Q: What does PET-OMAD-S (machine-learned potential) give for hexagonal AgPSr (space group P63/mmc)?
A: The 298.15 K entropy is 113.88 J/(mol K).

Q: What does PET-OMAD-S (machine-learned potential) give for zinc blende BN?
A: The mean linear thermal expansivity at room temperature is 1.788 ppm/°C, the mean Gruneisen parameter ⟨γ⟩ (300 K) is 0.808, the constant-pressure heat capacity (Cp) at room temperature is 17.086 J/(mol K) and the 298.15 K entropy is 7.214 J/(mol K).
In experiments on it, the linear thermal expansion coefficient is 3.5 10⁻⁶/K (cubic) and the heat capacity is 14.9 J/(mol K) (cubic, 300 K). In experiments on BN (hexagonal, P63/mmc), the standard entropy is 14.8 J/(mol K) (298 K).

Task: estimate the PET-MAD, harmonic (on a structure that the potential relaxed and DFT didn't) result for monoclinic BaCu5S4 (space group Cm).
Answer: first phononic band gap edge ratio from a machine-learned interatomic potential (upper/lower, 1 when there is no gap) 1.09, MLIP zero-point energy E_ZPE 31.2 meV/atom, harmonic lattice entropy at 298 K from ML force field phonons 358 J/(mol K) and harmonic phonon heat capacity at 298 K calculated with a machine-learned potential 233 J/(mol K)

Task: estimate the r2SCAN, harmonic result for tetragonal LiLuO2 (space group I41/amd) (element: Li).
Answer: ω_upper/ω_lower of the lowest phonon gap (r2SCAN, 1 if none) 1, r2SCAN ZPE 55.6 meV/atom, S_vib(298 K, r2SCAN) 91.6 J/(mol K), centroid of the Li-projected phonon DOS calculated with r2SCAN 279 cm-1, mean force constant of Li (r2SCAN) 37 N/m and r2SCAN rms vibrational amplitude of Li per Cartesian direction at 0 K 0.1034 Å

Q: What does PET-OMAD, quasi-harmonic to first order, at constant pressure, on a structure that the potential relaxed and DFT didn't give for cubic H4LiPd3 (space group Pm-3m)?
A: The MLIP-predicted specific heat at constant pressure at room temperature is 138.4 J/(mol K).

Task: estimate the PET-OMAD-S (machine-learned potential) result for L12 Al3Zr.
Answer: lowest q = 0 optical phonon frequency ν_opt (minus sign if imaginary) 205.1 cm-1, mean linear thermal expansivity at room temperature 14.43 ppm/°C, mean Gruneisen parameter ⟨γ⟩ (300 K) 1.865, constant-pressure heat capacity (Cp) at room temperature 92.24 J/(mol K) and 298.15 K entropy 104.00 J/(mol K)
In experiments on Al3Zr (tetragonal, I4/mmm), the linear thermal expansion coefficient is 12.1 10⁻⁶/K.

Q: What does PET-OMAD-S (machine-learned potential) give for monoclinic In2O7Si2 (space group C2/m)?
A: The lowest q = 0 optical phonon frequency ν_opt (minus sign if imaginary) is 105.2 cm-1, the mean linear thermal expansivity at room temperature is 2.529 ppm/°C, the mean Gruneisen parameter ⟨γ⟩ (300 K) is 0.496, the constant-pressure heat capacity (Cp) at room temperature is 190.3 J/(mol K) and the 298.15 K entropy is 190.7 J/(mol K).

Task: estimate the PBEsol, harmonic result for tetragonal As4CaNaNi4 (space group P4/mmm) (element: Ni).
Answer: top-to-bottom frequency ratio of the lowest-lying gap in the PBEsol phonon spectrum (1 when there is no gap) 1, harmonic ZPVE at the GGA-PBEsol level 30.9 meV/atom, PBEsol vibrational entropy S_vib at 298 K 339 J/(mol K), vibrational heat capacity at 298 K from PBEsol harmonic phonon calculations 235 J/(mol K), average Ni vibrational frequency (PBEsol) 161 cm-1 and Ni RMS thermal displacement per Cartesian direction at 298 K from PBEsol 0.111 Å

Q: What does DFT (PBEsol) give for Al3Cu (space group Pm-3m)?
A: The mean linear thermal expansivity at room temperature is 20.91 ppm/°C, the mean Gruneisen parameter ⟨γ⟩ (300 K) is 2.423, the constant-pressure heat capacity (Cp) at room temperature is 96.84 J/(mol K) and the 298.15 K entropy is 124.56 J/(mol K).

Task: estimate the PBEsol, harmonic result for orthorhombic HfKLiTe3 (space group Cmcm).
Answer: top-to-bottom frequency ratio of the lowest-lying gap in the PBEsol phonon spectrum (1 when there is no gap) 2.29, harmonic ZPVE at the GGA-PBEsol level 25.6 meV/atom and PBEsol vibrational entropy S_vib at 298 K 253.2 J/(mol K)

Task: estimate the PET-OMat, quasi-harmonic to first order, at constant pressure, on a structure that the potential relaxed and DFT didn't result for hexagonal Pa3Ru3Th4 (space group P63mc).
Answer: MLIP-predicted specific heat at constant pressure at room temperature 250 J/(mol K)

Task: estimate the PET-OMAD-S (machine-learned potential) result for rhombohedral KO2Sc (space group R-3m).
Answer: 298.15 K entropy 83.44 J/(mol K)